DFT results

Ti₂TaSb₂ (P4/mbm, No. 127); r2SCAN meta-GGA; cell volume: 193.2 Å³; number of formula units Z: 2
CsRb₂K₃TeS₂Se₃ (P1, No. 1); r2SCAN meta-GGA; cell volume (12 atoms): 459.9 Å³